According to HSE06 with spin-orbit coupling, CdP2 [P-3m1] has a narrowing of HSE06's band gap by spin-orbit coupling of 0.00 eV.